DFT results

According to DFT (PBEsol), BaSn2O3 (space group C2/c) has a volume of the unit cell (24 atoms) of 486.1 Å³. According to optPBE-vdW, Ni$_2$Sr$_2$GeSi (space group P4mm) has a volume of the unit cell of 142.6 Å³, a number of formula units Z of 1 and a volume per atom of 23.77 Å³. At the DFT (PBE) level, CsCoSn2S6 (space group P-31m) shows a volume of the unit cell (Z = 1) of 300.5 Å³ and a volume per atom of 30.05 Å³. At the SevenNet-0+D3(BJ) (machine-learned potential) level, β-GaSe shows a volume of the unit cell (Z = 4) of 198.4 Å³. At the DFT (r2SCAN) level, ordered Sn$_{0.5}$Ge$_{0.5}$N (space group I-42d) shows a volume of the unit cell of 230.9 Å³ and a number of atoms in the cell of 16. At the DFT (r2SCAN) level, Al$_8$Zn$_9$Na$_2$ (space group R-3m) shows a volume of the unit cell (hexagonal axes) of 940.5 Å³ and a number of atoms in the cell of 57. At the TM level, Cd$_2$Sr$_2$BaO$_5$ (space group C2/m) shows a volume of the unit cell of 323.1 Å³ and a number of atoms in the cell of 20. According to PBE+D3(BJ), Pt4SeS7 (space group P3m1) (remark: doubtful: it relaxed to a cell whose proportions differ from the given one's by over 8%) has a volume of the unit cell of 211.6 Å³, a number of formula units Z of 1 and a volume per atom of 17.63 Å³. According to DFT (r2SCAN), ZrTi2Ni3As (space group P4/nmm) has a volume of the unit cell (Z = 2) of 198.5 Å³ and a volume per atom of 14.18 Å³. At the DFT (r2SCAN) level, Sc$_2$Na$_3$SbS$_6$ (space group C2/m) shows a volume of the unit cell (Z = 2) of 504.2 Å³. At the DFT (r2SCAN) level, Na$_2$GeO$_3$ (space group Cmc2$_1$) shows a volume of the unit cell (Z = 4) of 330.0 Å³. According to DFT (r2SCAN), Ti$_6$CN$_5$ (space group R32) has a volume of the unit cell (hexagonal axes) of 356.7 Å³ and a number of atoms in the cell of 36. According to vdW-DF, MoWS$_4$ (space group P-6m2) has a volume of the unit cell of 118.6 Å³ and a number of formula units Z of 1. According to PET-OMat-S (machine-learned potential), wurtz-stannite Cu$_2$MgSiSe$_4$ has a volume of the unit cell of 360.0 Å³ and a number of atoms in the cell of 16. At the rVV10 level, MoSTe (space group C2/m) shows a volume of the unit cell of 270.2 Å³, a number of atoms in the cell of 12 and a volume per atom of 22.51 Å³. According to DFT-LDA, LaYO3 (space group R-3) has a volume of the unit cell (hexagonal axes, Z = 6) of 458.3 Å³ and a volume per atom of 15.28 Å³.